{"compound": "YAg6Si2", "space_group": "P4/mmm", "method": "r2SCAN meta-GGA", "electrons per atom (filled shells, Y 4d)": 2.2, "band centre from the Fermi level (filled shells, Y 4d) [eV]": -2.67, "electrons per atom (filled shells, Ag 4d)": 9.8, "band centre from the Fermi level (filled shells, Ag 4d) [eV]": -5.08, "electrons per atom (filled shells, Si 3p)": 3.2, "band centre from the Fermi level (filled shells, Si 3p) [eV]": -3.69}
{"compound": "VFePdPt", "space_group": "I-4m2", "method": "r2SCAN meta-GGA", "electrons per atom (filled shells, Pt 5d)": 9.0, "band centre from the Fermi level (filled shells, Pt 5d) [eV]": -3.99}
{"compound": "C6H10O3N2·H2O", "space_group": "P1", "method": "r2SCAN+rVV10", "electrons per atom (filled shells, C 2p)": 2.6, "band centre from the valence band top (filled shells, C 2p) [eV]": -5.15, "electrons per atom (filled shells, H 1s)": 0.6, "band centre from the valence band top (filled shells, H 1s) [eV]": -5.55, "electrons per atom (filled shells, O 2p)": 4.8, "band centre from the valence band top (filled shells, O 2p) [eV]": -3.10}
{"compound": "Pd2InSi", "space_group": "Pmmn", "method": "r2SCAN meta-GGA", "electrons per atom (filled shells, Pd 4d)": 9.3, "band centre from the Fermi level (filled shells, Pd 4d) [eV]": -4.01, "electrons per atom (filled shells, In 5s)": 1.2, "band centre from the Fermi level (filled shells, In 5s) [eV]": -5.52, "electrons per atom (filled shells, In 5p)": 1.9, "band centre from the Fermi level (filled shells, In 5p) [eV]": -3.13}
{"compound": "NbCr2Pt8", "space_group": "Immm", "method": "r2SCAN meta-GGA", "electrons per atom (filled shells, Nb 4d)": 4.1, "band centre from the Fermi level (filled shells, Nb 4d) [eV]": -3.56, "electrons per atom (filled shells, Cr 3d)": 4.8, "band centre from the Fermi level (filled shells, Cr 3d) [eV]": -1.89, "electrons per atom (filled shells, Pt 5d)": 8.9, "band centre from the Fermi level (filled shells, Pt 5d) [eV]": -3.51}
{"compound": "La3InCrS7", "space_group": "P1", "method": "r2SCAN meta-GGA", "electrons per atom (filled shells, La 5d)": 1.7, "electrons per atom (filled shells, La 4f)": 0.2, "band centre from the valence band top (filled shells, La 4f) [eV]": -2.78, "electrons per atom (filled shells, Cr 3d)": 4.8, "band centre from the valence band top (filled shells, Cr 3d) [eV]": -2.20, "electrons per atom (filled shells, In 5s)": 0.9}
{"compound": "K2SrThTe4", "space_group": "P2/m", "method": "r2SCAN+rVV10", "electrons per atom (filled shells, K 3p)": 6.0, "band centre from the valence band top (filled shells, K 3p) [eV]": -13.47, "electrons per atom (filled shells, Th 6d)": 2.3, "electrons per atom (filled shells, Th 5f)": 0.6, "band centre from the valence band top (filled shells, Th 5f) [eV]": -0.85, "electrons per atom (filled shells, Te 5s)": 1.8}
{"compound": "NiHg4", "space_group": "Im-3m", "method": "r2SCAN meta-GGA", "electrons per atom (filled shells, Ni 3d)": 9.0, "band centre from the Fermi level (filled shells, Ni 3d) [eV]": -1.50, "electrons per atom (filled shells, Hg 5d)": 10, "band centre from the Fermi level (filled shells, Hg 5d) [eV]": -7.33}
{"compound": "RhSi4As4", "space_group": "P1", "method": "r2SCAN meta-GGA", "electrons per atom (filled shells, Rh 4d)": 8.3, "band centre from the Fermi level (filled shells, Rh 4d) [eV]": -4.00, "electrons per atom (filled shells, Si 3p)": 2.5, "electrons per atom (filled shells, As 4s)": 1.6, "band centre from the Fermi level (filled shells, As 4s) [eV]": -12.37, "electrons per atom (filled shells, As 4p)": 3.5}
{"compound": "La4IrSn8", "space_group": "Pmm2", "method": "r2SCAN meta-GGA", "electrons per atom (filled shells, La 5d)": 2.2, "band centre from the Fermi level (filled shells, La 5d) [eV]": -1.90, "electrons per atom (filled shells, La 4f)": 0.1, "band centre from the Fermi level (filled shells, La 4f) [eV]": -1.26, "electrons per atom (filled shells, Ir 5d)": 8.2, "band centre from the Fermi level (filled shells, Ir 5d) [eV]": -2.58}
{"compound": "TiTaMnFe", "space_group": "F-43m", "method": "r2SCAN meta-GGA", "electrons per atom (filled shells, Fe 3d)": 6.9, "band centre from the Fermi level (filled shells, Fe 3d) [eV]": -2.25}
{"compound": "CaSnGeCl6", "space_group": "P42nm", "method": "r2SCAN+rVV10", "electrons per atom (filled shells, Sn 5s)": 2.0, "band centre from the valence band top (filled shells, Sn 5s) [eV]": -4.77, "electrons per atom (filled shells, Sn 5p)": 1.3, "electrons per atom (filled shells, Ge 4s)": 2.0, "band centre from the valence band top (filled shells, Ge 4s) [eV]": -6.20, "electrons per atom (filled shells, Ge 4p)": 1.4}
{"compound": "LaYS3", "space_group": "Pnma", "method": "r2SCAN+rVV10", "electrons per atom (filled shells, La 5d)": 1.7, "electrons per atom (filled shells, La 4f)": 0.2, "band centre from the valence band top (filled shells, La 4f) [eV]": -1.34, "electrons per atom (filled shells, Y 4d)": 1.8, "electrons per atom (filled shells, S 3p)": 4.8, "band centre from the valence band top (filled shells, S 3p) [eV]": -1.76}
{"compound": "Ag2Au4Sn3", "space_group": "C2/m", "method": "r2SCAN meta-GGA", "electrons per atom (filled shells, Sn 5p)": 2.7, "band centre from the Fermi level (filled shells, Sn 5p) [eV]": -3.39}
{"compound": "inverse spinel nickel indium sulfide", "space_group": "Imma", "method": "r2SCAN meta-GGA", "electrons per atom (filled shells, Ni 3d)": 8.5, "band centre from the valence band top (filled shells, Ni 3d) [eV]": -2.22, "electrons per atom (filled shells, In 5s)": 0.9, "band centre from the valence band top (filled shells, In 5s) [eV]": -6.50, "electrons per atom (filled shells, In 5p)": 1.5, "electrons per atom (filled shells, S 3p)": 4.7}
{"compound": "Co5B2P", "space_group": "I4/mcm", "method": "r2SCAN meta-GGA", "electrons per atom (filled shells, Co 3d)": 7.8, "band centre from the Fermi level (filled shells, Co 3d) [eV]": -2.82, "electrons per atom (filled shells, B 2p)": 2.8, "band centre from the Fermi level (filled shells, B 2p) [eV]": -5.46, "electrons per atom (filled shells, P 3p)": 3.7, "band centre from the Fermi level (filled shells, P 3p) [eV]": -6.25}
{"compound": "LaHfNi10", "space_group": "Pmmm", "method": "r2SCAN meta-GGA", "electrons per atom (filled shells, Ni 3d)": 8.8, "band centre from the Fermi level (filled shells, Ni 3d) [eV]": -2.04}
{"compound": "LaIr2Zn2B", "space_group": "P4/mmm", "method": "r2SCAN meta-GGA", "electrons per atom (filled shells, Zn 3d)": 9.9, "band centre from the Fermi level (filled shells, Zn 3d) [eV]": -7.38, "electrons per atom (filled shells, B 2p)": 2.5, "band centre from the Fermi level (filled shells, B 2p) [eV]": -4.62}
{"compound": "BaZn3ScGaO7", "space_group": "P63mc", "method": "r2SCAN meta-GGA", "electrons per atom (filled shells, Ba 5p)": 5.9, "band centre from the valence band top (filled shells, Ba 5p) [eV]": -11.53, "electrons per atom (filled shells, Zn 3d)": 9.9, "band centre from the valence band top (filled shells, Zn 3d) [eV]": -4.44, "electrons per atom (filled shells, Sc 3d)": 1.2, "band centre from the valence band top (filled shells, Sc 3d) [eV]": -2.69}
{"compound": "C4H18Ca2Cl4O8", "space_group": "P21/c", "method": "r2SCAN+rVV10", "electrons per atom (filled shells, H 1s)": 0.5, "band centre from the valence band top (filled shells, H 1s) [eV]": -5.63, "electrons per atom (filled shells, C 2p)": 2.6, "band centre from the valence band top (filled shells, C 2p) [eV]": -4.79, "electrons per atom (filled shells, O 2p)": 4.9, "band centre from the valence band top (filled shells, O 2p) [eV]": -3.78}
{"compound": "monazite-type cerium(III) arsenate", "method": "r2SCAN+U", "electrons per atom (filled shells, As 4p)": 1.2, "band centre from the valence band top (filled shells, As 4p) [eV]": -6.86, "electrons per atom (filled shells, O 2p)": 4.9, "band centre from the valence band top (filled shells, O 2p) [eV]": -4.54}
{"compound": "CaPt2Zn2", "space_group": "I4/mmm", "method": "r2SCAN meta-GGA", "electrons per atom (filled shells, Pt 5d)": 9.4, "band centre from the Fermi level (filled shells, Pt 5d) [eV]": -3.14, "electrons per atom (filled shells, Zn 3d)": 10, "band centre from the Fermi level (filled shells, Zn 3d) [eV]": -7.27}
{"compound": "SrFeCoP2", "space_group": "I-4m2", "method": "r2SCAN meta-GGA", "electrons per atom (filled shells, Fe 3d)": 7.1, "band centre from the Fermi level (filled shells, Fe 3d) [eV]": -2.18, "electrons per atom (filled shells, Co 3d)": 8.0, "band centre from the Fermi level (filled shells, Co 3d) [eV]": -2.42, "electrons per atom (filled shells, P 3p)": 4.0, "band centre from the Fermi level (filled shells, P 3p) [eV]": -4.49}
{"compound": "Hf6CrSi2", "space_group": "P-62m", "method": "r2SCAN meta-GGA", "electrons per atom (filled shells, Hf 5d)": 3.0, "band centre from the Fermi level (filled shells, Hf 5d) [eV]": -1.84, "electrons per atom (filled shells, Cr 3d)": 5.1, "band centre from the Fermi level (filled shells, Cr 3d) [eV]": -1.96, "electrons per atom (filled shells, Si 3p)": 3.1, "band centre from the Fermi level (filled shells, Si 3p) [eV]": -2.85}
{"compound": "Ba3HfIr2O9", "space_group": "P63/mmc", "method": "r2SCAN meta-GGA", "electrons per atom (filled shells, O 2p)": 5.0, "band centre from the Fermi level (filled shells, O 2p) [eV]": -3.95}
{"compound": "Ti12TaSn3", "space_group": "Pmmm", "method": "r2SCAN meta-GGA", "electrons per atom (filled shells, Ti 3d)": 2.9, "band centre from the Fermi level (filled shells, Ti 3d) [eV]": -1.20, "electrons per atom (filled shells, Ta 5d)": 4.2, "band centre from the Fermi level (filled shells, Ta 5d) [eV]": -1.41, "electrons per atom (filled shells, Sn 5s)": 1.4, "band centre from the Fermi level (filled shells, Sn 5s) [eV]": -8.27}
{"compound": "La3PaS7", "space_group": "Cmcm", "method": "r2SCAN+rVV10", "electrons per atom (filled shells, S 3p)": 4.6, "band centre from the valence band top (filled shells, S 3p) [eV]": -1.99}
{"compound": "LaAcNb2O8", "space_group": "I-4", "method": "r2SCAN meta-GGA", "electrons per atom (filled shells, La 5d)": 1.0, "band centre from the valence band top (filled shells, La 5d) [eV]": -2.47, "electrons per atom (filled shells, La 4f)": 0.2, "band centre from the valence band top (filled shells, La 4f) [eV]": -1.56, "electrons per atom (filled shells, Ac 6d)": 1.0, "band centre from the valence band top (filled shells, Ac 6d) [eV]": -2.48}
{"compound": "NaBiZnCl6", "space_group": "P-31c", "method": "r2SCAN+rVV10", "electrons per atom (filled shells, Bi 6s)": 2.0, "band centre from the valence band top (filled shells, Bi 6s) [eV]": -8.66, "electrons per atom (filled shells, Bi 6p)": 1.8, "electrons per atom (filled shells, Zn 3d)": 10, "band centre from the valence band top (filled shells, Zn 3d) [eV]": -5.12, "electrons per atom (filled shells, Cl 3p)": 5.6}
{"compound": "CrHPO3·2H2O", "space_group": "P212121", "method": "r2SCAN+U", "electrons per atom (filled shells, O 2p)": 5.0, "band centre from the valence band top (filled shells, O 2p) [eV]": -5.59}
{"compound": "C4H7ClN2Na2O4S", "space_group": "Imma", "method": "r2SCAN+rVV10", "electrons per atom (filled shells, H 1s)": 0.4, "band centre from the valence band top (filled shells, H 1s) [eV]": -7.56, "electrons per atom (filled shells, S 3p)": 4.4, "band centre from the valence band top (filled shells, S 3p) [eV]": -1.67, "electrons per atom (filled shells, Cl 3p)": 5.7, "band centre from the valence band top (filled shells, Cl 3p) [eV]": -2.27}
{"compound": "CoNi2AuAl4", "space_group": "R-3m", "method": "r2SCAN meta-GGA", "electrons per atom (filled shells, Co 3d)": 8.0, "band centre from the Fermi level (filled shells, Co 3d) [eV]": -2.32, "electrons per atom (filled shells, Ni 3d)": 9.0, "band centre from the Fermi level (filled shells, Ni 3d) [eV]": -2.40, "electrons per atom (filled shells, Au 5d)": 9.5, "band centre from the Fermi level (filled shells, Au 5d) [eV]": -6.64}